Simulation summary

[r2SCAN+rVV10] K2CeNp2S6 (C2/m): energy above hull = 38 meV/atom, cohesive energy = 5.11 eV/atom, density = 4.60 g/cm³, formation energy with spin-orbit coupling = -1.947 eV/atom